Rb2AgU2S6 (C2/m); r2SCAN+rVV10; magnetic polarization J 0.11 T
intermetallic TiTa₄Nb (#164); r2SCAN; magnetic polarization J 0.079 T; spin polarisation at the Fermi level 3 %